Formula  Symmetry  Method  Result
Rh₅Pt  P4/mmm  PET-OMAD-S (machine-learned potential)  unit cell volume 82.38 Å³; number of atoms in the cell 6
corundum-type Mg₄Ta₂O₉  -  vdW-DF3-opt2  cell volume V 326.1 Å³; number of formula units Z 2; volume per atom 10.87 Å³
TaNb₂MoW₂  C2/m  r²SCAN  unit cell volume (24 atoms) 402.0 Å³
MgO  -  PW91  volume of the conventional unit cell 76.65 Å³; number of formula units Z 4